{"formula": "NbSnSe2Te2", "sg": "P2/m", "case": "sheet, 2 layers", "xc": "PBE+D3(BJ)", "cleavage energy Ecl [J m-2]": 0.47}
{"formula": "Cu₂STe", "sg": "P4mm, #99", "case": "free-standing 2D crystal, 2 layers", "xc": "PBE+D3(BJ)", "cleavage energy Ecl [J m-2]": 0.87}
{"formula": "γ-gallium(II) selenide", "case": "free-standing 2D crystal, 2 layers", "xc": "LDA", "cleavage energy Ecl [J m-2]": 0.15}
{"formula": "HfPt2S6", "sg": "C2/m", "case": "sheet, 1 layer", "xc": "PBE+D3(BJ)", "cleavage energy Ecl [J m-2]": 0.46}
{"formula": "Sb₆SSe₄Te₄", "sg": "Cm, #8", "case": "free-standing 2D crystal, 2 layers", "xc": "rVV10", "cleavage energy Ecl [J m-2]": 0.42}
{"formula": "Mo₂TeS₃", "sg": "Cm, #8", "case": "free-standing 2D crystal, 1 layer", "xc": "PET-OMat-S+D3(BJ) (machine-learned potential)", "cleavage energy Ecl [J m-2]": 0.54}
{"formula": "titanium tin selenide (TiSn₂Se₆)", "sg": "C2/m, #12", "case": "free-standing 2D crystal, 1 layer", "xc": "PBE+D3(BJ)", "cleavage energy Ecl [J m-2]": 0.41}
{"formula": "Bi4SSeTe4", "sg": "C2/m", "case": "sheet, 1 layer", "xc": "PBE+D3(BJ)", "cleavage energy Ecl [J m-2]": 0.42}
{"formula": "TiSnSSe₃", "sg": "Pm, #6", "case": "free-standing 2D crystal, 1 layer", "xc": "PBE+D3(BJ)", "cleavage energy Ecl [J m-2]": 0.39}
{"formula": "black arsenic", "case": "free-standing 2D crystal, 2 layers", "xc": "optB88-vdW", "cleavage energy Ecl [J m-2]": 0.48}
{"formula": "NbWS4", "sg": "Cm", "case": "sheet, 2 layers", "xc": "PBE+D3(BJ)", "cleavage energy Ecl [J m-2]": 0.62}
{"formula": "3R-molybdenum(IV) sulfide", "sg": "R3m, #160", "case": "free-standing 2D crystal, 3 layers", "xc": "PBE+D3(BJ)", "cleavage energy Ecl [J m-2]": 0.55}
{"formula": "NbMoReS6", "sg": "Cm", "case": "sheet, 2 layers", "xc": "PET-MAD-S 1.6+D3(BJ) (machine-learned potential)", "cleavage energy Ecl [J m-2]": 0.50}
{"formula": "1T-hafnium disulphide", "sg": "P3̄m1, #164", "case": "free-standing 2D crystal, 4 layers", "xc": "LDA", "cleavage energy Ecl [J m-2]": 0.21}
{"formula": "SnSb2Te4", "sg": "R-3m", "case": "sheet, 1 layer", "xc": "rev-vdW-DF2", "remark": "doubtful", "cleavage energy Ecl [J m-2]": 0.36}
{"formula": "BiSbTe₃", "sg": "P2/m, #10", "case": "free-standing 2D crystal, 1 layer", "xc": "PBE+D3", "cleavage energy Ecl [J m-2]": 0.34}
{"formula": "BiSbSeTe₂", "sg": "R3m, #160", "case": "free-standing 2D crystal, 1 layer", "xc": "PET-OMat-S+D3(BJ) (machine-learned potential)", "cleavage energy Ecl [J m-2]": 0.38}
{"formula": "tungsten molybdenum sulfide (WMoS₄)", "sg": "Cm, #8", "case": "free-standing 2D crystal, 2 layers", "xc": "r2SCAN+D3(BJ)", "cleavage energy Ecl [J m-2]": 0.47}
{"formula": "orthorhombic tin(II) selenide", "sg": "Pnma, #62", "case": "free-standing 2D crystal, 2 layers", "xc": "r2SCAN+rVV10", "cleavage energy Ecl [J m-2]": 0.51}
{"formula": "tantalum molybdenum selenide (TaMoSe₄)", "sg": "Pmmn, #59", "case": "free-standing 2D crystal, 2 layers", "xc": "PBE+D3(BJ)", "cleavage energy Ecl [J m-2]": 0.61}
{"formula": "WMoO₄Br₄", "sg": "Pm, #6", "case": "free-standing 2D crystal, 2 layers", "xc": "optB88-vdW", "cleavage energy Ecl [J m-2]": 0.17}
{"formula": "Mo₂S₂SeTe", "sg": "Cm, #8", "case": "free-standing 2D crystal, 1 layer", "xc": "PET-OMat-S+D3(BJ) (machine-learned potential)", "cleavage energy Ecl [J m-2]": 0.58}
{"formula": "bismuth(III) telluride", "sg": "R3̄m, #166", "case": "free-standing 2D crystal, 1 layer", "xc": "PBEsol+D3", "cleavage energy Ecl [J m-2]": 0.53}
{"formula": "TlGaSSe", "sg": "P3m1, #156", "case": "free-standing 2D crystal, 4 layers", "xc": "PBE+D3(BJ)", "cleavage energy Ecl [J m-2]": 0.34}